r²SCAN+rVV10 gives rock-salt GaTe a spin polarisation of the current, negative for the minority spin of 0.00 %, a root-mean-square Fermi velocity of 12.64 10⁵ m/s, a lowest plasma frequency of any direction of 7.77 eV, a resistivity times mean free path of 10.3 10⁻¹⁶ Ω m², a resistivity times mean free path, along the best axis of 10.3 10⁻¹⁶ Ω m² and a resistivity times mean free path, along the worst axis of 10.3 10⁻¹⁶ Ω m².
r²SCAN gives D022-TiGa3 a spin polarisation of the current, negative for the minority spin of 0.00 %, a lowest plasma frequency of any direction of 4.49 eV, a highest plasma frequency of any direction of 4.98 eV, a resistivity times mean free path of 14.3 10⁻¹⁶ Ω m², a resistivity times mean free path, along the best axis of 13.9 10⁻¹⁶ Ω m² and a resistivity times mean free path, along the worst axis of 15.1 10⁻¹⁶ Ω m².
r²SCAN gives Hf3C2O (Immm) a spin polarisation of the current, negative for the minority spin of 0.00 %, a lowest plasma frequency of any direction of 4.69 eV, a highest plasma frequency of any direction of 7.13 eV, a resistivity times mean free path of 11.4 10⁻¹⁶ Ω m², a resistivity times mean free path, along the best axis of 9.0 10⁻¹⁶ Ω m² and a resistivity times mean free path, along the worst axis of 17.7 10⁻¹⁶ Ω m².
r²SCAN predicts that CsCaLaNi6P6 (P4/nmm) has a spin polarisation of the current, negative for the minority spin of 0.00 %, a lowest plasma frequency of any direction of 0.48 eV, a highest plasma frequency of any direction of 4.50 eV, a resistivity times mean free path of 16.3 10⁻¹⁶ Ω m², a resistivity times mean free path, along the best axis of 11.0 10⁻¹⁶ Ω m² and a resistivity times mean free path, along the worst axis of 635.9 10⁻¹⁶ Ω m².
r²SCAN predicts that the palladium gold telluride PdAuTe4 (P2/m) has a spin polarisation of the current, negative for the minority spin of 0.00 %, a lowest plasma frequency of any direction of 3.72 eV, a highest plasma frequency of any direction of 4.67 eV, a resistivity times mean free path of 18.2 10⁻¹⁶ Ω m², a resistivity times mean free path, along the best axis of 15.5 10⁻¹⁶ Ω m² and a resistivity times mean free path, along the worst axis of 23.1 10⁻¹⁶ Ω m².
r²SCAN gives the Sr-La-Pb compound SrLaPb6 (P4/mmm) a spin polarisation of the current, negative for the minority spin of 0.00 %, a lowest plasma frequency of any direction of 5.49 eV, a highest plasma frequency of any direction of 6.27 eV, a resistivity times mean free path of 12.9 10⁻¹⁶ Ω m², a resistivity times mean free path, along the best axis of 11.0 10⁻¹⁶ Ω m² and a resistivity times mean free path, along the worst axis of 14.2 10⁻¹⁶ Ω m².
r²SCAN gives PtGe2 (Pnnm) a spin polarisation of the current, negative for the minority spin of 0.00 %, a lowest plasma frequency of any direction of 3.91 eV, a highest plasma frequency of any direction of 5.00 eV, a resistivity times mean free path of 17.1 10⁻¹⁶ Ω m², a resistivity times mean free path, along the best axis of 14.0 10⁻¹⁶ Ω m² and a resistivity times mean free path, along the worst axis of 19.9 10⁻¹⁶ Ω m².
r²SCAN gives cubic Laves phase SrRh2 a spin polarisation of the current, negative for the minority spin of 38 %, a lowest plasma frequency of any direction of 4.38 eV, a highest plasma frequency of any direction of 4.38 eV, a resistivity times mean free path of 13.3 10⁻¹⁶ Ω m², a resistivity times mean free path, along the best axis of 13.3 10⁻¹⁶ Ω m² and a resistivity times mean free path, along the worst axis of 13.3 10⁻¹⁶ Ω m².
r²SCAN+rVV10 predicts that the Ba-Cu compound BaCu (Cmcm) has a spin polarisation of the current, negative for the minority spin of 0.00 %, a root-mean-square Fermi velocity of 4.66 10⁵ m/s, a lowest plasma frequency of any direction of 3.14 eV, a resistivity times mean free path of 20.8 10⁻¹⁶ Ω m², a resistivity times mean free path, along the best axis of 17.6 10⁻¹⁶ Ω m² and a resistivity times mean free path, along the worst axis of 23.4 10⁻¹⁶ Ω m².
r²SCAN+rVV10 predicts that the magnesium palladium silicide MgPd2Si (Cmcm) has a spin polarisation of the current, negative for the minority spin of 0.00 %, a root-mean-square Fermi velocity of 6.92 10⁵ m/s, a lowest plasma frequency of any direction of 4.22 eV, a resistivity times mean free path of 15.8 10⁻¹⁶ Ω m², a resistivity times mean free path, along the best axis of 12.6 10⁻¹⁶ Ω m² and a resistivity times mean free path, along the worst axis of 18.4 10⁻¹⁶ Ω m².
r²SCAN predicts that the Mn-Co-Al compound MnCo6Al5 (P-3m1) has a spin polarisation of the current, negative for the minority spin of 0.00 %, a lowest plasma frequency of any direction of 0.67 eV, a highest plasma frequency of any direction of 3.32 eV, a resistivity times mean free path of 22.5 10⁻¹⁶ Ω m², a resistivity times mean free path, along the best axis of 15.3 10⁻¹⁶ Ω m² and a resistivity times mean free path, along the worst axis of 461.9 10⁻¹⁶ Ω m².
r²SCAN+rVV10 predicts that Li5Ir4H (P63/mmc) has a spin polarisation of the current, negative for the minority spin of 0.00 %, a root-mean-square Fermi velocity of 6.95 10⁵ m/s, a lowest plasma frequency of any direction of 0.24 eV, a resistivity times mean free path of 9.0 10⁻¹⁶ Ω m², a resistivity times mean free path, along the best axis of 6.0 10⁻¹⁶ Ω m² and a highest plasma frequency of any direction of 8.46 eV.